DFT results

optB86b-vdW gives orthorhombic Cu1 Mg4 Sc4 Zn1 [Cmmm] (remark: doubtful: it includes the strain energy of another functional's geometry) a mixing energy relative to Mg2Sc2Cu and Mg2Sc2Zn in the I4/mmm structure of 8.362 meV/atom.